Crystal & Symmetry & Functional & Result \\
\hline
intermetallic Y$_2$Zn$_5$Al & Cmcm & DFT-r2SCAN & V$_{zz}$(Al) 0.37 ×10²¹ V/m²; η of the EFG at Al 0.43; Al NQCC (absolute value) 1.31 MHz; highest pure quadrupole resonance frequency of aluminum 0.380 MHz \\
intermetallic La$_3$Rh$_2$PtSn$_3$ & P$\bar{6}$2m & DFT-r2SCAN & V$_{zz}$(Sn) 10.1 ×10²¹ V/m²; η of the EFG at Sn 0.61 \\